According to r2SCAN meta-GGA, KLiSb2S4 (Cmcm) has a calculated least direct gap of 0.50 eV and a calculated band gap with spin-orbit coupling of 0.35 eV.